Computed values

TiRh7 (space group Fm-3m) / HSE / N(E) within ~0.2 eV of E_F 0.816 states/eV per atom / Voigt–Reuss–Hill shear modulus 170.2 GPa / Young's modulus (Voigt–Reuss–Hill average) 424.3 GPa / elastic modulus C11 441.6 GPa / elastic modulus C12 197.2 GPa / elastic modulus C44 212.6 GPa
Ga4BP4Sb (space group R3m), at 6 GPa / rev-vdW-DF2 / N(E) within ~0.2 eV of E_F 0.118 states/eV per atom
Y3PtGa3Sn2 (space group P-62m), (10-10) surface, 12.5 Å film / SG4 (remark: doubtful) / N(E) within ~0.2 eV of E_F 0.392 states/eV per atom
NbRh (space group Pm-3m) / optPBE-vdW / N(E) within ~0.2 eV of E_F 1.790 states/eV per atom / ⟨v_F⟩ 3.892 10⁵ m/s
CrIr (space group P4/mmm) / LDA (VWN) / N(E) within ~0.2 eV of E_F 0.943 states/eV per atom / ⟨v_F⟩ 4.259 10⁵ m/s
CaNiCN (100) (space group P4/nmm), film thickness 10.3 Å / GGA-PBEsol / N(E) within ~0.2 eV of E_F 0.439 states/eV per atom
ordered Ge0.5Si3.5C (space group Imm2), at a pressure of 6 GPa / HSE / N(E) within ~0.2 eV of E_F 0.176 states/eV per atom
W5As4 (space group I4/m), using the W5P4 cell parameters / r²SCAN / N(E) within ~0.2 eV of E_F 0.331 states/eV per atom
HfWPt4 (space group Pmmm) / vdW-DF-cx / N(E) within ~0.2 eV of E_F 0.510 states/eV per atom
MnN2Se2 (space group P-3m1) / r2SCAN+rVV10 / N(E) within ~0.2 eV of E_F 0.127 states/eV per atom / spin polarization near E_F 95.03 % / maximum atom-resolved spin moment 3.331 Bohr magnetons
W3Si2 (space group P4/mbm), under biaxial strain of -1% in the (001) plane / HSE (remark: doubtful) / N(E) within ~0.2 eV of E_F 0.349 states/eV per atom
Heusler TiCu2Al, +3% [110] uniaxial strain, lateral dimensions fixed / AM05 / N(E) within ~0.2 eV of E_F 0.441 states/eV per atom / ⟨v_F⟩ 4.790 10⁵ m/s / energy relative to the unstrained structure 9.261 meV atom⁻¹ / uniaxial stress (+ tensile, − compressive) 7.360 GPa
TiTa2Si6 (space group C222) / DFT-LDA / N(E) within ~0.2 eV of E_F 0.244 states/eV per atom
VCrB2 (space group Amm2), at 10 GPa / HSE / N(E) within ~0.2 eV of E_F 0.340 states/eV per atom / ⟨v_F⟩ 5.085 10⁵ m/s
LaCuAg3Si2 (space group Amm2) / vdW-DF-C09 / N(E) within ~0.2 eV of E_F 0.321 states/eV per atom
VNi2 (space group Immm), using the MoNi2 cell parameters / r2SCAN+rVV10 / N(E) within ~0.2 eV of E_F 0.924 states/eV per atom / ⟨v_F⟩ 3.274 10⁵ m/s / ħω_p (directional average) 5.075 eV / ρ × λ (directional average) 7.005 10⁻¹⁶ Ω m²